Computed values

When C13H17ClN4O [P-1] is calculated with HSE06, the calculated E_gap is 3.53 eV.
Experimentally, NbO2 (I41/a) has a band gap of 0.88 eV. We ran r2SCAN0 on alpha-NbO2 and found that its calculated E_gap is 2.40 eV.
We ran HSE06 on KGeH2 [P1] and found that its calculated E_gap is 2.57 eV.
We ran HSE06 on Zn5SeS4 [P3m1] and found that its calculated E_gap is 2.74 eV.